Calculated properties

Compound & Symmetry & System & Functional & Atomic volume [Å³ per atom] \\
\hline
Na2CdGeTe2Se2 & C2 & - & PBE0 & 29 \\
Cu2GeO2 & C2/c & - & r2SCAN & 13 \\
ZnSnSeTe & Amm2 & - & rVV10 & 28 \\
Zr0.875Ce0.125O2 & P21/c & substitutionally disordered alloy & r2SCAN & 12 \\
CsSrCO3F & P-6m2 & - & r2SCAN & 18 \\
Sb3Se3O & P63/m & - & r2SCAN & 27 \\
SbH & Ama2 & - & rev-vdW-DF2 & 21 \\
Mg2Zn3S4Se & R3m & - & PET-OMAD-S (machine-learned potential) & 21 \\